DFT results

## Sn2Cd2Se3Te (C2/m)
r²SCAN results
mean distance from the Sn site to its 4 nearest neighbours: 2.997 Å